Simulation summary

Task: estimate the r2SCAN+U result for pseudobrookite CoTi₂O₅.
Answer: average volume per atom 11 Å3/atom

Task: estimate the HSE06 result for the (001) surface of Ga2AlAsTe3 [Cm] (ending in half a plane of Ga over Te, from the bulk band edges).
Answer: CBM depth below vacuum 4.5 eV

Q: What does PBEsol give for ZrCoSi₃ [Cmmm, no. 65]?
A: The formation enthalpy is -0.7 eV atom⁻¹.

Task: estimate the r2SCAN result for Sc₃HfAl₈ [R3m, no. 160].
Answer: average interband dielectric loss factor ε″ over the 800–2500 nm band 30

Task: estimate the r2SCAN result for ordered In₁.₅Ga₀.₅O₃ [R-3, no. 148].
Answer: mh* (ab plane) 3.6 mₑ and effective hole mass along the crystallographic c axis 2.6 mₑ

Q: What does r2SCAN give for PdPtZn₁₀ [C2/m, no. 12]?
A: The density of states N(E) averaged over approximately EF ± 0.4 eV is 0.233 states/eV per atom, the Γ-point frequency of the computational cell's topmost phonon branch is 213.3 cm^-1 and the energy of mixing ΔE_mix (reference states: PdZn₅ and PtZn₅, both in space group Cmmm) is -0.027 meV per atom.

Task: estimate the r2SCAN with spin–orbit coupling result for holes in Cs₂NaYCl₆ [Fm-3m, no. 225].
Answer: (S²σ/τ)_max at T = 300 K 25 ×10¹⁰ W/(m K² s), (S²σ/τ)_max at T = 600 K 36 ×10¹⁰ W/(m K² s) and (S²σ/τ)_max at T = 900 K 41 ×10¹⁰ W/(m K² s)

Task: estimate the HSE06 result for YRh2Sn [I4/mmm] (+4.5% shear strain between [110] and [001]).
Answer: lowest Γ-point phonon frequency excluding acoustic modes (imaginary reported as negative) 116.1 cm^-1

Q: What does HSE06 give for HfPtSn [F-43m, no. 216]?
A: The formation enthalpy is -1.2 eV atom⁻¹.

Task: estimate the a learned potential result for melt-quenched amorphous Te₀.₃₉₂As₀.₃₉Ge₀.₁₇Se₀.₀₄₈.
Answer: mass density 5.028 g/cm³, number of atoms per unit volume 31.752 atoms/nm³ and mean coordination number 2.784

Task: estimate the optB88-vdW result for the (110) facet of Ta₂Ru₃Al [P4/mmm, no. 123] (8.8 Å slab).
Answer: E_vac − EF 4.5 eV

Q: What does HSE06 give for Pb₂ZnO₂Br₂ [C2/m, no. 12] (constrained to the Pb₂ZnO₂I₂ lattice)?
A: The computed band gap Eg is 3.4 eV.

Task: estimate the r2SCAN result for a self-trapped hole in Sc₂Se₃ [C2/m, no. 12] (remark: no self-trapped carrier was found).
Answer: polaron self-trapping energy 0.00 eV

Q: What does r2SCAN+rVV10 give for Ba₃ThSe₅S₂ [Imm2, no. 44]?
A: The formation enthalpy is -1.9 eV atom⁻¹.

Task: estimate the HSE06 result for ordered Cd₀.₅Zn₀.₅Te [P-4m2, no. 115] (uniaxial [110] strain of +1%).
Answer: average volume per atom 32 Å3/atom

Q: What does r2SCAN give for AgInF4 [P21/c]?
A: The Ag a-axis RMS displacement at 298 K is 0.227 Å, the b-axis RMS displacement of Ag at 298 K is 0.209 Å, the Ag c-axis RMS displacement at 298 K is 0.169 Å, the In a-axis RMS displacement at 298 K is 0.122 Å, the b-axis RMS displacement of In at 298 K is 0.099 Å and the In c-axis RMS displacement at 298 K is 0.101 Å.

Task: estimate the r2SCAN result for VFe₂Pt₈ [C2/m, no. 12].
Answer: free-carrier plasma frequency 3.07 eV, vF,rms 2.67 ×10⁵ m/s, electrical resistivity times electron MFP 16.1 ×10⁻¹⁶ Ω m², lowest free-carrier plasma energy 2.87 eV, max. plasma freq. 3.38 eV and ρλ product along the best axis 12.3 ×10⁻¹⁶ Ω m²

Q: What does r2SCAN+rVV10 give for Zn₂(BO₃)(OH)·H₂O [P1, no. 1]?
A: The mean Bader atomic volume of zinc is 11.0 Å^3, the mean Bader atomic volume of hydrogen is 2.2 Å^3, the mean Bader atomic volume of boron is 1.7 Å^3 and the mean Bader atomic volume of oxygen is 17.2 Å^3.

Task: estimate the r2SCAN+DMFT at 600 K with U = 7 eV and a fixed double counting result for MnFeB₃ [Cmcm, no. 63] (u: 7.0, double counting: fixed, bands: r2scan, kelvin: 600).
Answer: magnetic-ion share of the DMFT DOS at the gap edge where that share is smaller (0 if gapless or if a wide band sets the gap) 0.00 %

Task: estimate the HSE06 result for Ru in an interstitial position (Ruᵢ) in bixbyite Sc₂O₃ (remark: further charges may be stable).
Answer: PL band width W(300 K) for hole capture by the +1 state 0.77 eV

Q: What does r2SCAN give for Ti8PdAg3 [P4/mmm]?
A: The imaginary part of the interband dielectric function at 3 eV is 12 and the imaginary part of the interband dielectric function at 5 eV is 6.2.

Q: What does r2SCAN+rVV10 give for C₁₄H₁₅ClN₄O [P-1, no. 2]?
A: The me* is 12.00 mₑ.

Task: estimate the r2SCAN+rVV10 result for CsLuP₂Se₇ [C2, no. 5].
Answer: absolute value of eQV_zz/h at the lutetium nucleus 398 MHz, highest pure quadrupole resonance frequency of lutetium 77.4 MHz, Vzz(P) 2.59 ×10²¹ V/m² and EFG asymmetry parameter η at the P site 0.12

Q: What does PBEsol give for Ti4PdAg3 [P4/mmm]?
A: The lowest Γ-point phonon frequency excluding acoustic modes (imaginary reported as negative) is 58.30 cm^-1, the ab-plane electron-phonon resistivity at 300 K is 26.57 μΩ cm, the c-axis resistivity due to electron-phonon scattering at 300 K is 40.30 μΩ cm, the λ is 0.658 and the electron mean free path λ (300 K) is 2.671 nm.